cubic ZnPd2In (space group Fm-3m) | SevenNet-l3i5 (machine-learned potential) | elastic stiffness constant C11: 110.8 GPa | elastic stiffness constant C12: 131.2 GPa | elastic stiffness constant C44: 16.88 GPa